Computed values

K2NbSbO6 in Fm-3m, cubic by GGA-PBEsol (remark: without LO-TO splitting) → highest Γ-point phonon frequency 845 cm-1
Tl2CuVCl6 in P-3m1, trigonal by r²SCAN+U+rVV10 → heat of formation -1.20 eV per atom
Ce6GdTh in I4mm by r²SCAN → heat of formation 0.07 eV per atom
AlCrF6 in R-3, rhombohedral, double counting: following, kelvin: 600 by PBEsol+DMFT at 600 K, paramagnetic → maximum persistent local moment μ_loc (one Cartesian component, paramagnetic DMFT) 2.9 μB, largest DMFT instantaneous local moment m_inst along the spin quantisation axis 3.03 μB
YAuAs2 in P4/nmm, tetragonal, no spin by r²SCAN → ρ 8.86 g/cc, cohesive energy per atom 4.14 eV per atom, DOS at the Fermi level 0.215 per eV per atom
Sc2NpSe6 in Cmcm, orthorhombic by r²SCAN → ρ 6.48 g/cc, energy above the convex hull of competing phases 113 meV per atom, cohesive energy per atom 4.62 eV per atom, DOS at the Fermi level 0.26 per eV per atom
Cd(OH)2 in Cm by HSE → theoretical smallest valence-to-conduction band separation at the same k-point 3.55 eV
MgCu2-type ZrW2, +1% biaxial strain in the (110) plane, other dimensions held by GGA-PBE → DOS within ~0.2 eV of E_F 0.466 states/eV per atom
rock-salt manganese telluride in Fm-3m, cubic by r²SCAN+rVV10 → ρ 6.23 g/cc, energy above the convex hull of competing phases 45 meV per atom, cohesive energy per atom 3.49 eV per atom; vs experiment: MnTe (P63/mmc): cohesive energy 585 kJ/mol, or 3.03 eV per atom (heats of formation); MnTe (hexagonal, P63/mmc): density 6 g/cm³ (298 K)
RhZnSi in Pnma, orthorhombic, no spin by r²SCAN → shear modulus G 57 GPa, Young's modulus of elasticity 153 GPa
Hf5Sn2S12 in C2/m, monoclinic by GGA-PBE → ρ 4.97 g/cc, energy above the convex hull of competing phases 41 meV per atom, cohesive energy per atom 5.26 eV per atom
LaCuO2 in P4/nmm, tetragonal by HSE → theoretical bandgap 2.04 eV
Rb2FeI4 in P-1, triclinic by r²SCAN+U → heat of formation -1.19 eV per atom
magnesium hexafluorozirconate in Cmcm, orthorhombic by HSE → theoretical smallest valence-to-conduction band separation at the same k-point 9.10 eV
Cs3Ag3Sb2 in R-3m, rhombohedral, temperature: 600, carriers: holes, doping: 19 by AMSET in r²SCAN with spin-orbit coupling → p-type Seebeck coefficient S (10¹⁹ cm⁻³, 600 K, AMSET) 505 uV/K
Na3CuF4 in P-3m1 by r²SCAN → ρ 3.30 g/cc, energy above the convex hull of competing phases 54 meV per atom